{"compound": "ordered CdTe₀.₂₅S₀.₇₅", "space_group": "#160", "method": "r2SCAN+rVV10", "linear pressure coefficient of Eg [meV/GPa]": 13.3, "calculated ∂Eg/∂(ln V) [eV]": -0.74, "calculated derivative of the smallest direct gap with respect to ln V [eV]": -0.74, "incompressibility K [GPa]": 55.9}
{"compound": "C₁₀H₂₀N₄O₄S", "space_group": "#2", "method": "r2SCAN+rVV10", "elastic stiffness C11 [GPa]": 20.4, "elastic stiffness C12 [GPa]": 15.2, "elastic stiffness C13 [GPa]": 16.5, "elastic stiffness C22 [GPa]": 43.7, "elastic stiffness C23 [GPa]": 40.2, "elastic stiffness C33 [GPa]": 65.5}
{"compound": "LaNi₂Au₃", "space_group": "#44", "method": "r²SCAN", "imaginary part of the interband dielectric function at 0.5 eV": 41, "imaginary part of the interband dielectric function at 0.75 eV": 57, "imaginary part of the interband dielectric function at 1 eV": 57, "imaginary part of the interband dielectric function at 1.25 eV": 41, "imaginary part of the interband dielectric function at 1.5 eV": 31, "imaginary part of the interband dielectric function at 2 eV": 19}
{"compound": "V4AuZnC2", "space_group": "P-6m2", "method": "r²SCAN", "mean Bader basin volume V_Bader of V [Å3]": 9.4, "mean Bader basin volume V_Bader of Au [Å3]": 20.5, "mean Bader basin volume V_Bader of Zn [Å3]": 17.4, "mean Bader basin volume V_Bader of C [Å3]": 10.5}
{"compound": "Na₂Co(H₂P₂O₇)₂·4H₂O", "space_group": "#11", "method": "r2SCAN+U+rVV10", "main component Vzz of the EFG tensor at Co [×10²¹ V/m²]": -9.54, "electric field gradient asymmetry η at the cobalt nucleus": 0.79, "unsigned quadrupole coupling constant (QCC) of Co [MHz]": 96.9, "highest NQR transition frequency for Co [MHz]": 19.4}
{"compound": "Sn₂TeSeO₁₀", "space_group": "#5", "method": "GGA-PBEsol", "median optical transition energy [eV]": 7.163, "enthalpy of mixing ΔH_mix from the C2/c end members SnSeO₅ and SnTeO₅ [meV atom⁻¹]": 6.734}
{"compound": "RbNaPtS₂", "space_group": "#36", "method": "r²SCAN", "hole mass along the a-axis [m0]": 0.52, "mh* (∥ c) [m0]": 3.2, "hole effective mass along b [m0]": 18}
{"compound": "Sr₂Bi₄Ti₅O₁₈", "space_group": "#1", "method": "r2SCAN+rVV10", "formation energy per atom [eV per atom]": -2.76}
{"compound": "Ba₂LaAuO₆", "space_group": "#225", "method": "r²SCAN", "average volume per atom [Å³/atom]": 15.9}
{"compound": "PbHfS₃", "space_group": "#62", "system": "conduction-band electrons", "method": "HSE06 + SOC", "peak relaxation-time-normalized power factor at 300 K [×10¹⁰ W/(m K² s)]": 8.9, "peak relaxation-time-normalized power factor at 600 K [×10¹⁰ W/(m K² s)]": 26, "peak relaxation-time-normalized power factor at 900 K [×10¹⁰ W/(m K² s)]": 42}
{"compound": "C22H28N2O2S2", "space_group": "C2", "method": "r2SCAN + SOC", "valence-band spin splitting Δv [meV]": 0.00, "conduction-band spin splitting Δc [meV]": 0.00}
{"compound": "Ba₂GaTiS₅", "space_group": "#36", "method": "r2SCAN+rVV10", "elastic stiffness C44 [GPa]": 20.4, "elastic stiffness C55 [GPa]": 42.7, "elastic stiffness C66 [GPa]": 34.5}
{"compound": "spurrite Ca₅Si₂O₈(CO₃)", "system": "Al incorporated on the Si sublattice, site 4e at 0.44 0.22 0.37, in the growth that favours it most", "method": "r2SCAN with HSE06 band edges", "remark": "further charges may be stable", "formation energy at the VBM for charge state +1 [eV]": 1.95, "formation energy at the VBM for charge state 0 [eV]": 0.97, "formation energy at the VBM for charge state -1 [eV]": 2.64}
{"compound": "BaFeRh₃As₃", "space_group": "#67", "method": "r²SCAN", "G-modulus [GPa]": 45, "Young's modulus [GPa]": 118}
{"compound": "AuSb2H4F16", "space_group": "P-1", "method": "r2SCAN+rVV10", "electron effective mass [m0]": 31.00}
{"compound": "MnTeO4", "space_group": "Cmmm", "method": "r2SCAN+U", "number of electrons in occupied 3d states per Mn atom": 5.1, "centroid of the occupied Mn 3d PDOS (EF = 0) [eV]": -3.14, "number of electrons in occupied 5s states per Te atom": 0.8, "centroid of the occupied Te 5s PDOS (EF = 0) [eV]": -11.89, "number of electrons in occupied 5p states per Te atom": 1.3, "centroid of the occupied Te 5p PDOS (EF = 0) [eV]": -7.71}